Q: What does r2SCAN meta-GGA give for CrAu4 (I4/m)?
A: The conventional cell volume is 170.6 Å³ and the number of formula units Z is 2.

Task: estimate the PET-OMat-S (machine-learned potential) result for Ge2N2O (Cmc2_1).
Answer: unit cell volume (20 atoms) 284.8 Å³

Task: estimate the r2SCAN meta-GGA result for Sr2CuInO3S (P4/nmm).
Answer: conventional cell volume (Z = 2) 259.7 Å³

Task: estimate the r2SCAN+D4 result for tetraarsenic pentasulfide (As4S5) (P2_1/m).
Answer: unit-cell volume 460.4 Å³, number of formula units Z 2 and volume per atom 25.58 Å³

Task: estimate the DFT (PBEsol) result for In2Al3As4Sb (R3m).
Answer: cell volume V (hexagonal axes) 783.5 Å³, number of formula units Z 3 and volume per atom 26.12 Å³

Task: estimate the DFT-LDA result for SrPt2Zn3 (P6/mmm).
Answer: unit-cell volume (6 atoms) 104.0 Å³ and volume per atom 17.33 Å³

Q: What does r2SCAN+rVV10 give for Cr22VReO72 (Pm)?
A: The conventional cell volume (96 atoms) is 1319 Å³ and the volume per atom is 13.74 Å³.

Task: estimate the r2SCAN+rVV10 result for GaVI2Br (Pnma).
Answer: cell volume (20 atoms) 608.8 Å³ and volume per atom 30.44 Å³

Task: estimate the r2SCAN meta-GGA result for Sc5Sn2Sb2 (Cmce).
Answer: unit-cell volume 862.2 Å³, number of formula units Z 4 and volume per atom 23.95 Å³

Task: estimate the EAM (force field) result for Ti2Au (I4/mmm) (remark: doubtful: it relaxed to a cell whose proportions differ from the given one's by over 8%).
Answer: unit cell volume (Z = 2) 108.0 Å³ and volume per atom 18.00 Å³

Q: What does optB88-vdW give for NiPbBr6 (R-3)?
A: The cell volume (hexagonal axes, Z = 3) is 692.4 Å³ and the volume per atom is 28.85 Å³.

Task: estimate the PET-OMAD-S (machine-learned potential) result for Hf6InGaN (P3m1).
Answer: volume of the conventional unit cell (Z = 1) 165.6 Å³